When h-yttrium manganite [No. 185] is calculated with r2SCAN+U shifted to the HSE06 gap, the computed optical absorption onset relative to E$_g$ is 0.00 eV, the direct optical absorption onset E$_{onset}$ at 10 μm⁻¹ is 3.98 eV, the direct-transition absorption coefficient α(589 nm) is 0.00 per μm and the ideal solar cell efficiency for a 0.5 μm thick absorber with direct absorption only is 10.6 %.
We ran r2SCAN+rVV10 shifted to the HSE06 gap on Ca$_2$ZnSbAs [No. 11] and found that its computed optical absorption onset relative to E$_g$ is 0.97 eV, its direct optical absorption onset E$_{onset}$ at 10 μm⁻¹ is 2.17 eV, its direct-transition absorption coefficient α(589 nm) is 7.0 per μm and its ideal solar cell efficiency for a 0.5 μm thick absorber with direct absorption only is 11.3 %.
When Cs$_2$PdBi$_2$ [No. 63] is calculated with r2SCAN shifted to the HSE06 gap+SOC, the computed optical absorption onset relative to E$_g$ is 0.23 eV, the direct optical absorption onset E$_{onset}$ at 10 μm⁻¹ is 1.29 eV, the direct-transition absorption coefficient α(589 nm) is 40 per μm and the ideal solar cell efficiency for a 0.5 μm thick absorber with direct absorption only is 24.6 %.
When Mg$_2$PbBi$_2$ [No. 164] is calculated with r2SCAN+rVV10 shifted to the HSE06 gap, the computed optical absorption onset relative to E$_g$ is 0.26 eV, the direct optical absorption onset E$_{onset}$ at 10 μm⁻¹ is 1.17 eV, the direct-transition absorption coefficient α(589 nm) is 130 per μm and the ideal solar cell efficiency for a 0.5 μm thick absorber with direct absorption only is 18.6 %.
We ran r2SCAN+rVV10 shifted to the HSE06 gap on SrSn$_2$S$_3$ [No. 14] and found that its computed optical absorption onset relative to E$_g$ is 0.26 eV, its direct optical absorption onset E$_{onset}$ at 10 μm⁻¹ is 2.14 eV, its direct-transition absorption coefficient α(589 nm) is 8.2 per μm and its ideal solar cell efficiency for a 0.5 μm thick absorber with direct absorption only is 23.8 %.
When Rb2NaAmI6 [R-3m] is calculated with r2SCAN+rVV10 shifted to the HSE06 gap, the computed optical absorption onset relative to E$_g$ is 0.12 eV, the direct optical absorption onset E$_{onset}$ at 10 μm⁻¹ is 2.07 eV and the ideal solar cell efficiency for a 0.5 μm thick absorber with direct absorption only is 22.7 %.
We ran r2SCAN+rVV10 shifted to the HSE06 gap on Cs$_2$NaLuAs$_2$ [No. 72] and found that its computed optical absorption onset relative to E$_g$ is 0.40 eV, its direct optical absorption onset E$_{onset}$ at 10 μm⁻¹ is 2.79 eV, its direct-transition absorption coefficient α(589 nm) is 0.00 per μm and its ideal solar cell efficiency for a 0.5 μm thick absorber with direct absorption only is 12.4 %.
We ran r2SCAN+rVV10 shifted to the HSE06 gap on CaLaAgTe$_3$ [No. 11] and found that its computed optical absorption onset relative to E$_g$ is 0.87 eV, its direct optical absorption onset E$_{onset}$ at 10 μm⁻¹ is 2.55 eV, its direct-transition absorption coefficient α(589 nm) is 1.2 per μm and its ideal solar cell efficiency for a 0.5 μm thick absorber with direct absorption only is 14.2 %.
We ran r2SCAN+rVV10 shifted to the HSE06 gap on Na2PbReCl8 [P2/m] and found that its computed optical absorption onset relative to E$_g$ is 0.04 eV, its direct optical absorption onset E$_{onset}$ at 10 μm⁻¹ is 2.66 eV, its direct-transition absorption coefficient α(589 nm) is 0.00 per μm and its ideal solar cell efficiency for a 0.5 μm thick absorber with direct absorption only is 14.0 %.
We ran r2SCAN+rVV10 shifted to the HSE06 gap on CdGa$_2$SnAs$_4$ [No. 121] and found that its computed optical absorption onset relative to E$_g$ is 0.10 eV, its direct optical absorption onset E$_{onset}$ at 10 μm⁻¹ is 2.00 eV, its direct-transition absorption coefficient α(589 nm) is 13 per μm and its ideal solar cell efficiency for a 0.5 μm thick absorber with direct absorption only is 18.8 %.
When RbIn4I5 [I4/m] is calculated with r2SCAN+rVV10 shifted to the HSE06 gap, the computed optical absorption onset relative to E$_g$ is 0.02 eV, the direct optical absorption onset E$_{onset}$ at 10 μm⁻¹ is 2.86 eV, the direct-transition absorption coefficient α(589 nm) is 0.00 per μm and the ideal solar cell efficiency for a 0.5 μm thick absorber with direct absorption only is 18.6 %.
We ran r2SCAN shifted to the HSE06 gap on SrBiO$_3$ [No. 15] and found that its computed optical absorption onset relative to E$_g$ is 0.57 eV, its direct optical absorption onset E$_{onset}$ at 10 μm⁻¹ is 2.03 eV, its direct-transition absorption coefficient α(589 nm) is 31 per μm and its ideal solar cell efficiency for a 0.5 μm thick absorber with direct absorption only is 16.7 %.
When Ruddlesden-Popper Sr3Cr2O7 [I4/mmm] is calculated with r2SCAN+U shifted to the HSE06 gap, the computed optical absorption onset relative to E$_g$ is 0.28 eV, the direct optical absorption onset E$_{onset}$ at 10 μm⁻¹ is 2.58 eV, the direct-transition absorption coefficient α(589 nm) is 0.00 per μm and the ideal solar cell efficiency for a 0.5 μm thick absorber with direct absorption only is 11.7 %.
We ran r2SCAN+rVV10 shifted to the HSE06 gap on C$_{13}$H$_9$N$_3$O$_6$S$_2$ [No. 2] and found that its computed optical absorption onset relative to E$_g$ is 0.04 eV, its direct optical absorption onset E$_{onset}$ at 10 μm⁻¹ is 2.94 eV, its direct-transition absorption coefficient α(589 nm) is 0.00 per μm and its ideal solar cell efficiency for a 0.5 μm thick absorber with direct absorption only is 13.2 %.
When La$_3$Ti$_3$O$_8$Se$_2$ [No. 11] is calculated with r2SCAN+U shifted to the HSE06 gap, the computed optical absorption onset relative to E$_g$ is 0.11 eV, the direct optical absorption onset E$_{onset}$ at 10 μm⁻¹ is 3.86 eV, the direct-transition absorption coefficient α(589 nm) is 4.9 per μm and the ideal solar cell efficiency for a 0.5 μm thick absorber with direct absorption only is 22.9 %.
We ran r2SCAN shifted to the HSE06 gap on KAlH$_2$ [No. 63] and found that its computed optical absorption onset relative to E$_g$ is 0.00 eV, its direct optical absorption onset E$_{onset}$ at 10 μm⁻¹ is 1.89 eV and its ideal solar cell efficiency for a 0.5 μm thick absorber with direct absorption only is 27.6 %.
When Rb$_3$K$_2$AuBi$_2$ [No. 166] is calculated with r2SCAN+rVV10 shifted to the HSE06 gap, the computed optical absorption onset relative to E$_g$ is 0.57 eV, the direct optical absorption onset E$_{onset}$ at 10 μm⁻¹ is 2.00 eV, the direct-transition absorption coefficient α(589 nm) is 14 per μm and the ideal solar cell efficiency for a 0.5 μm thick absorber with direct absorption only is 17.8 %.
When orthorhombic barium disilicide [No. 62] is calculated with r2SCAN shifted to the HSE06 gap, the computed optical absorption onset relative to E$_g$ is 0.15 eV, the direct optical absorption onset E$_{onset}$ at 10 μm⁻¹ is 1.78 eV, the direct-transition absorption coefficient α(589 nm) is 19 per μm and the ideal solar cell efficiency for a 0.5 μm thick absorber with direct absorption only is 28.3 %.
When In$_2$PoSe$_2$ [No. 109] is calculated with r2SCAN+rVV10 shifted to the HSE06 gap, the computed optical absorption onset relative to E$_g$ is 0.04 eV, the direct optical absorption onset E$_{onset}$ at 10 μm⁻¹ is 2.66 eV, the direct-transition absorption coefficient α(589 nm) is 2.7 per μm and the ideal solar cell efficiency for a 0.5 μm thick absorber with direct absorption only is 24.4 %.
When C$_5$H$_4$Br$_{13}$Cu$_5$N [No. 2] is calculated with r2SCAN+rVV10 shifted to the HSE06 gap, the computed optical absorption onset relative to E$_g$ is 0.16 eV, the direct optical absorption onset E$_{onset}$ at 10 μm⁻¹ is 2.02 eV and the ideal solar cell efficiency for a 0.5 μm thick absorber with direct absorption only is 22.2 %.
When Bi2CeNpO8 [P-1, no. 2] is calculated with r2SCAN shifted to the HSE06 gap, the computed optical absorption onset relative to E$_g$ is 0.14 eV, the direct optical absorption onset E$_{onset}$ at 10 μm⁻¹ is 2.74 eV, the direct-transition absorption coefficient α(589 nm) is 0.00 per μm and the ideal solar cell efficiency for a 0.5 μm thick absorber with direct absorption only is 18.7 %.
When BaRuF6 [R-3m] is calculated with r2SCAN shifted to the HSE06 gap, the computed optical absorption onset relative to E$_g$ is 0.08 eV, the direct optical absorption onset E$_{onset}$ at 10 μm⁻¹ is 6.00 eV, the direct-transition absorption coefficient α(589 nm) is 0.00 per μm and the ideal solar cell efficiency for a 0.5 μm thick absorber with direct absorption only is 2.6 %.
We ran r2SCAN shifted to the HSE06 gap on MgCd$_2$O$_3$ [No. 9] and found that its computed optical absorption onset relative to E$_g$ is 0.04 eV, its direct optical absorption onset E$_{onset}$ at 10 μm⁻¹ is 2.71 eV, its direct-transition absorption coefficient α(589 nm) is 2.0 per μm and its ideal solar cell efficiency for a 0.5 μm thick absorber with direct absorption only is 21.4 %.
When NaVP2Se6 [C2] is calculated with r2SCAN+rVV10 shifted to the HSE06 gap, the computed optical absorption onset relative to E$_g$ is 0.02 eV, the direct-transition absorption coefficient α(589 nm) is 4.3 per μm and the ideal solar cell efficiency for a 0.5 μm thick absorber with direct absorption only is 21.4 %.
When SnSb$_4$Se$_7$ [No. 11] is calculated with r2SCAN+rVV10 shifted to the HSE06 gap, the computed optical absorption onset relative to E$_g$ is 0.43 eV, the direct optical absorption onset E$_{onset}$ at 10 μm⁻¹ is 1.79 eV, the direct-transition absorption coefficient α(589 nm) is 33 per μm and the ideal solar cell efficiency for a 0.5 μm thick absorber with direct absorption only is 16.9 %.
We ran r2SCAN+U shifted to the HSE06 gap on LiNiMnO$_4$ [No. 74] and found that its computed optical absorption onset relative to E$_g$ is 0.40 eV, its direct optical absorption onset E$_{onset}$ at 10 μm⁻¹ is 2.51 eV, its direct-transition absorption coefficient α(589 nm) is 0.00 per μm and its ideal solar cell efficiency for a 0.5 μm thick absorber with direct absorption only is 11.3 %.
When RbNbBr$_3$Cl$_3$ [No. 160] is calculated with r2SCAN+rVV10 shifted to the HSE06 gap, the computed optical absorption onset relative to E$_g$ is 0.03 eV, the direct optical absorption onset E$_{onset}$ at 10 μm⁻¹ is 2.79 eV, the direct-transition absorption coefficient α(589 nm) is 0.00 per μm and the ideal solar cell efficiency for a 0.5 μm thick absorber with direct absorption only is 13.4 %.
When Sr$_5$P$_3$F [No. 193] is calculated with r2SCAN+rVV10 shifted to the HSE06 gap, the computed optical absorption onset relative to E$_g$ is 0.16 eV, the direct optical absorption onset E$_{onset}$ at 10 μm⁻¹ is 2.70 eV, the direct-transition absorption coefficient α(589 nm) is 2.4 per μm and the ideal solar cell efficiency for a 0.5 μm thick absorber with direct absorption only is 26.0 %.
We ran r2SCAN+rVV10 shifted to the HSE06 gap on NbTeI$_3$ [No. 13] and found that its computed optical absorption onset relative to E$_g$ is 0.21 eV, its direct optical absorption onset E$_{onset}$ at 10 μm⁻¹ is 2.20 eV, its direct-transition absorption coefficient α(589 nm) is 9.2 per μm and its ideal solar cell efficiency for a 0.5 μm thick absorber with direct absorption only is 26.6 %.
We ran r2SCAN+rVV10 shifted to the HSE06 gap on Y$_2$OTe$_2$ [No. 72] and found that its computed optical absorption onset relative to E$_g$ is 1.51 eV and its ideal solar cell efficiency for a 0.5 μm thick absorber with direct absorption only is 3.3 %.
We ran r2SCAN+U+rVV10 shifted to the HSE06 gap on CsCoMnCl6 [C2] and found that its computed optical absorption onset relative to E$_g$ is 0.01 eV, its direct optical absorption onset E$_{onset}$ at 10 μm⁻¹ is 2.33 eV, its direct-transition absorption coefficient α(589 nm) is 1.4 per μm and its ideal solar cell efficiency for a 0.5 μm thick absorber with direct absorption only is 21.4 %.
We ran r2SCAN shifted to the HSE06 gap on Fr$_2$AmF$_8$ [No. 139] and found that its computed optical absorption onset relative to E$_g$ is 0.16 eV, its direct optical absorption onset E$_{onset}$ at 10 μm⁻¹ is 2.84 eV, its direct-transition absorption coefficient α(589 nm) is 0.00 per μm and its ideal solar cell efficiency for a 0.5 μm thick absorber with direct absorption only is 9.8 %.